Calculations on Sr4GeTeI2 (P2/m, #10) with r2SCAN+rVV10 shifted to the HSE06 gap yield a calculated onset above band gap of 0.05 eV, an onset of direct absorption at 10 per μm of 1.75 eV, a direct absorption at 589 nm of 15 per μm and an efficiency of an ideal solar cell 0.5 μm thick by direct absorption of 15.7 %.